DFT results

Task: estimate the r2SCAN result for Ba2ZnIn3 (Cm, No. 8).
Answer: unit cell volume (Z = 2) 372.6 Å³

Q: What does PBEsol give for ScTaB4 (P6/mmm)?
A: The cell volume V (Z = 1) is 55.72 Å³.

Q: What does Stillinger-Weber (force field) give for HgZn4Te5 (I-4, No. 82)?
A: The cell volume is 587.3 Å³ and the number of atoms in the cell is 20.

Q: What does SCAN give for DyAlO3 (Pnma)?
A: The conventional cell volume (Z = 4) is 201.2 Å³.

Q: What does SevenNet-l3i5+D3(BJ) (machine-learned potential) give for ilmenite-type magnesium metagermanate (R-3, No. 148)?
A: The conventional cell volume (hexagonal axes, 30 atoms) is 296.2 Å³.

Q: What does PBEsol+U give for ZnMoN2 (P63/mmc, No. 194)?
A: The unit cell volume is 73.82 Å³ and the number of atoms in the cell is 8.

Task: estimate the r2SCAN result for Re14RuOs (Amm2, No. 38).
Answer: volume of the conventional unit cell (Z = 2) 466.2 Å³

Q: What does r²SCANh give for Ba2BiInO6 (Fm-3m, No. 225)?
A: The unit-cell volume (40 atoms) is 599.6 Å³.

Q: What does r2SCAN give for NaBaZrBiO6 (P4/nmm, No. 129)?
A: The volume of the unit cell is 289.9 Å³ and the number of atoms in the cell is 20.

Q: What does r2SCAN give for Mg3ZnSe2Te2 (Pmm2)?
A: The conventional cell volume (8 atoms) is 230.1 Å³.

Task: estimate the LDA+SOC result for Cs2AgAuSe2 (P-6m2).
Answer: unit cell volume 176.8 Å³, number of atoms in the cell 6 and volume per atom 29.47 Å³

Q: What does PET-MAD-S 1.6 (machine-learned potential) give for A15 Nb3Pb?
A: The unit cell volume (Z = 2) is 154.1 Å³.

Task: estimate the PBEsol result for ScAuGe (P63mc, No. 186).
Answer: unit cell volume (6 atoms) 109.2 Å³

Q: What does HSE06 give for Hf2InC (R3m)?
A: The unit-cell volume (hexagonal axes) is 211.9 Å³, the number of atoms in the cell is 12 and the volume per atom is 17.66 Å³.

Task: estimate the r2SCAN result for InGeSe3 (R-3, No. 148).
Answer: cell volume V (hexagonal axes, 30 atoms) 803.4 Å³

Task: estimate the HISS result for Zr5Ru (Cmmm, No. 65).
Answer: unit cell volume (12 atoms) 256.7 Å³

Task: estimate the PBE+D3(BJ) result for SnPtS2Se2 (P2/m, No. 10).
Answer: unit cell volume 129.7 Å³ and number of atoms in the cell 6

Q: What does optB86b-vdW give for RbSr(CO3)F (P-6m2, No. 187)?
A: The unit cell volume is 116.1 Å³ and the number of formula units Z is 1.

Task: estimate the HSE06 result for MgCuZn2Se4 (I-42m, No. 121).
Answer: unit cell volume (16 atoms) 373.3 Å³

Q: What does r²SCANh give for HgCd2Se3 (Fdd2, No. 43)?
A: The unit cell volume is 2772 Å³, the number of formula units Z is 16 and the volume per atom is 28.88 Å³.

Task: estimate the revPBE result for NaAsS2 (P21/c) (remark: it relaxed far from the starting structure).
Answer: volume of the conventional unit cell 432.5 Å³, number of atoms in the cell 16 and volume per atom 27.03 Å³

Task: estimate the PBEsol result for CoAgNi4Ga2 (I4/mmm, No. 139).
Answer: volume of the conventional unit cell (Z = 2) 190.0 Å³

Task: estimate the r²SCAN+U+rVV10 result for Cu3B2O6 (Cmmm).
Answer: conventional cell volume (Z = 2) 215.4 Å³

Task: estimate the CHGNet 0.3.0 (machine-learned potential) result for Gd2WO6 (I-42m, No. 121).
Answer: unit cell volume 273.4 Å³ and number of formula units Z 2

Q: What does PBE give for LuBiAl2O6 (R3, No. 146)?
A: The unit-cell volume (hexagonal axes) is 326.2 Å³ and the number of formula units Z is 3.

Q: What does PET-MAD-S 1.6+D3(BJ) (machine-learned potential) give for CH8AsN3O4 (P21/c, No. 14)?
A: The cell volume V (Z = 4) is 621.1 Å³ and the volume per atom is 9.133 Å³.

Q: What does MACE-MPA-0 (machine-learned potential) give for Ta3AlC4 (Cmmm, No. 65)?
A: The conventional cell volume is 174.9 Å³, the number of atoms in the cell is 16 and the volume per atom is 10.93 Å³.

Q: What does MACE-MPA-0 (machine-learned potential) give for ilmenite TiFeO3 (R-3)?
A: The volume of the conventional unit cell (hexagonal axes, 30 atoms) is 331.7 Å³.

Task: estimate the PET-MAD-S 1.6 (machine-learned potential) result for NbSi3C4 (P3m1).
Answer: volume of the conventional unit cell (Z = 1) 90.31 Å³ and volume per atom 11.29 Å³

Task: estimate the r2SCAN result for Ba6Y6RhPd24Zn8 (R3m, No. 160).
Answer: unit cell volume (hexagonal axes, Z = 3) 2707 Å³

Task: estimate the PET-OMat-S (machine-learned potential) result for Au2AgCuIn2 (P-4m2, No. 115).
Answer: volume of the conventional unit cell (Z = 1) 130.8 Å³ and volume per atom 21.80 Å³

Q: What does r2SCAN give for CuMnVO4 (Cmcm, No. 63)?
A: The unit cell volume is 318.9 Å³, the number of atoms in the cell is 28 and the volume per atom is 11.39 Å³.